Simulation summary

compound; symmetry; system; theory; result
LiPdTl₂Bi₂; F222; -; DFT-PBE; "crystallographic density Dx 10.49 g cm⁻³; atomisation energy per atom 2.61 eV atom⁻¹; N(EF) 0.38 per eV per atom"
La2ReO5; C2/m; -; DFT (r2SCAN); "crystallographic density Dx 7.46 g cm⁻³; decomposition energy (negative if stable) 15 meV per atom; atomisation energy per atom 6.75 eV atom⁻¹"
LiZr₂N₃; C2/m; -; DFT (r2SCAN); "crystallographic density Dx 5.45 g cm⁻³; decomposition energy (negative if stable) 44 meV per atom; atomisation energy per atom 6.21 eV atom⁻¹"
HoAu₃; P6₃/mmc; -; DFT-PBE; "crystallographic density Dx 15.60 g cm⁻³; decomposition energy (negative if stable) 40 meV per atom; N(EF) 0.40 per eV per atom"
BaRuF6; R-3; -; r²SCAN+rVV10; "crystallographic density Dx 5.31 g cm⁻³; decomposition energy (negative if stable) -150 meV per atom; atomisation energy per atom 4.73 eV atom⁻¹"
CrVTeBr₃; Ima2; -; r²SCAN+U+rVV10; "crystallographic density Dx 4.95 g cm⁻³; decomposition energy (negative if stable) 55 meV per atom"
PdPtP₄; P1̄; -; DFT (r2SCAN); "crystallographic density Dx 7.10 g cm⁻³; decomposition energy (negative if stable) 191 meV per atom; atomisation energy per atom 4.34 eV atom⁻¹; N(EF) 0.13 per eV per atom"
Li₄Mn₃CrO₈; R3̄m; -; r²SCAN+rVV10; "crystallographic density Dx 4.39 g cm⁻³; decomposition energy (negative if stable) 63 meV per atom; atomisation energy per atom 4.94 eV atom⁻¹"
Au₃Bi₅Sb; P31m; -; r²SCAN+rVV10; "crystallographic density Dx 11.84 g cm⁻³; decomposition energy (negative if stable) 18 meV per atom; atomisation energy per atom 2.99 eV atom⁻¹; N(EF) 0.47 per eV per atom"
Li₂HfN₂; P3̄m1; -; DFT (r2SCAN); "crystallographic density Dx 7.41 g cm⁻³; decomposition energy (negative if stable) -111 meV per atom; atomisation energy per atom 5.18 eV atom⁻¹"
RbLi₂AlF₆; R3̄c; -; DFT (r2SCAN); "crystallographic density Dx 2.89 g cm⁻³; atomisation energy per atom 4.74 eV atom⁻¹"
K₃BaMgPt; P4/nmm; -; DFT (r2SCAN); "crystallographic density Dx 2.57 g cm⁻³; atomisation energy per atom 2.35 eV atom⁻¹; N(EF) 0.572 per eV per atom"
NaAs; P2₁2₁2₁; -; DFT (r2SCAN); "crystallographic density Dx 3.37 g cm⁻³; decomposition energy (negative if stable) -23 meV per atom; atomisation energy per atom 2.49 eV atom⁻¹"
Li2SCl6; P42/mnm; -; r²SCAN+rVV10; "crystallographic density Dx 2.33 g cm⁻³; decomposition energy (negative if stable) 108 meV per atom; atomisation energy per atom 2.61 eV atom⁻¹"
barium hexafluorohafnate (BaHfF₆); R3̄; -; DFT (r2SCAN); "crystallographic density Dx 6.02 g cm⁻³; decomposition energy (negative if stable) 29 meV per atom; atomisation energy per atom 5.87 eV atom⁻¹"
CsLiBe₂As₂; P3̄m1; -; DFT (r2SCAN); "crystallographic density Dx 4.13 g cm⁻³; decomposition energy (negative if stable) 76 meV per atom; atomisation energy per atom 3.10 eV atom⁻¹"
YMgPt₂Sn; P3m1; -; DFT-PBE; "crystallographic density Dx 9.53 g cm⁻³; atomisation energy per atom 4.84 eV atom⁻¹; N(EF) 0.47 per eV per atom"
C₄O₂N₄S₂; C2/m; -; r²SCAN+D4; "crystallographic density Dx 1.99 g cm⁻³; decomposition energy (negative if stable) 371 meV per atom"
ThPtGe; P6₃/mmc; no spin; r²SCAN+rVV10; "crystallographic density Dx 12.80 g cm⁻³; atomisation energy per atom 6.72 eV atom⁻¹; N(EF) 0.40 per eV per atom"
MnFeP; P4/nmm; -; DFT (r2SCAN); "crystallographic density Dx 6.13 g cm⁻³; decomposition energy (negative if stable) 63 meV per atom; atomisation energy per atom 4.23 eV atom⁻¹; N(EF) 0.27 per eV per atom"
Tl3InTe4; I-42m; -; DFT (r2SCAN); "crystallographic density Dx 7.50 g cm⁻³; decomposition energy (negative if stable) 7 meV per atom; atomisation energy per atom 2.60 eV atom⁻¹"
Rb3LaV2O8; P-3m1; -; DFT (r2SCAN); "crystallographic density Dx 3.99 g cm⁻³; decomposition energy (negative if stable) 34 meV per atom; atomisation energy per atom 5.50 eV atom⁻¹"
RbTeSe; Cm; -; r²SCAN+rVV10; "crystallographic density Dx 4.12 g cm⁻³; atomisation energy per atom 2.76 eV atom⁻¹"
K₂Ag₄Se₃; C2/m; -; r²SCAN+rVV10; "crystallographic density Dx 5.65 g cm⁻³; decomposition energy (negative if stable) -13 meV per atom; atomisation energy per atom 3.13 eV atom⁻¹"